Q: What does r2SCAN+U+rVV10 give for Cs2MnBr4 (Pnma)?
A: The bulk over shear modulus is 2.42, the longitudinal sound speed is 2.27 km/s, the transverse sound speed is 1.17 km/s, the mean sound speed is 1.31 km/s, the Debye temperature is 116 K and the minimum lattice thermal conductivity is 0.23 W/(m K).

Task: estimate the r2SCAN meta-GGA result for Sr4ZnGa3 (Imm2) (remark: metallic, and in good metals electrons carry most of the heat).
Answer: bulk over shear modulus 1.99, longitudinal sound speed 3.43 km/s, transverse sound speed 1.88 km/s, mean sound speed 2.10 km/s, Debye temperature 199 K and minimum lattice thermal conductivity 0.40 W/(m K)

Q: What does r2SCAN meta-GGA give for SrCaNF (R3m)?
A: The bulk over shear modulus is 2.86, the longitudinal sound speed is 4.86 km/s, the transverse sound speed is 2.37 km/s, the mean sound speed is 2.67 km/s, the Debye temperature is 308 K and the minimum lattice thermal conductivity is 0.81 W/(m K).

Task: estimate the r2SCAN+rVV10 result for Ba8Rh3Ag (R-3m) (remark: metallic, and in good metals electrons carry most of the heat).
Answer: bulk over shear modulus 2.06, longitudinal sound speed 2.05 km/s, transverse sound speed 1.11 km/s, mean sound speed 1.24 km/s, Debye temperature 106 K and minimum lattice thermal conductivity 0.19 W/(m K)

Task: estimate the r2SCAN meta-GGA result for Ba2DyCu3O7 (Pmmm) (remark: metallic, and in good metals electrons carry most of the heat).
Answer: bulk over shear modulus 1.93, longitudinal sound speed 5.49 km/s, transverse sound speed 3.04 km/s, mean sound speed 3.39 km/s, Debye temperature 426 K and minimum lattice thermal conductivity 1.2 W/(m K)

Task: estimate the r2SCAN meta-GGA result for NiAgZn4 (C2/m) (remark: metallic, and in good metals electrons carry most of the heat).
Answer: bulk over shear modulus 3.00, longitudinal sound speed 4.40 km/s, transverse sound speed 2.11 km/s, mean sound speed 2.38 km/s, Debye temperature 296 K and minimum lattice thermal conductivity 0.84 W/(m K)

Q: What does r2SCAN meta-GGA give for InAs3O9 (Cc)?
A: The bulk over shear modulus is 1.60, the longitudinal sound speed is 4.28 km/s, the transverse sound speed is 2.50 km/s, the mean sound speed is 2.77 km/s, the Debye temperature is 337 K and the minimum lattice thermal conductivity is 0.86 W/(m K).

Q: What does r2SCAN meta-GGA give for AgAuV2S4 (P-3m1)?
A: The bulk over shear modulus is 1.94, the longitudinal sound speed is 4.56 km/s, the transverse sound speed is 2.52 km/s, the mean sound speed is 2.81 km/s, the Debye temperature is 323 K and the minimum lattice thermal conductivity is 0.80 W/(m K).

Task: estimate the r2SCAN meta-GGA result for MgFe4Rh5 (P4/mmm) (remark: metallic, and in good metals electrons carry most of the heat).
Answer: bulk over shear modulus 1.94, longitudinal sound speed 5.85 km/s, transverse sound speed 3.23 km/s, mean sound speed 3.60 km/s, Debye temperature 448 K and minimum lattice thermal conductivity 1.2 W/(m K)

Task: estimate the r2SCAN+rVV10 result for Ba6AsP2 (C2/m) (remark: metallic, and in good metals electrons carry most of the heat).
Answer: bulk over shear modulus 1.91, longitudinal sound speed 2.53 km/s, transverse sound speed 1.40 km/s, mean sound speed 1.56 km/s, Debye temperature 127 K and minimum lattice thermal conductivity 0.22 W/(m K)

Task: estimate the r2SCAN meta-GGA result for ZrTi2Co2 (I4/mmm) (remark: metallic, and in good metals electrons carry most of the heat).
Answer: bulk over shear modulus 3.23, longitudinal sound speed 5.82 km/s, transverse sound speed 2.73 km/s, mean sound speed 3.07 km/s, Debye temperature 365 K and minimum lattice thermal conductivity 1.0 W/(m K)

Task: estimate the r2SCAN meta-GGA result for HfZrCo2Sb2 (Pm).
Answer: bulk over shear modulus 1.68, longitudinal sound speed 5.31 km/s, transverse sound speed 3.06 km/s, mean sound speed 3.40 km/s, Debye temperature 383 K and minimum lattice thermal conductivity 0.91 W/(m K)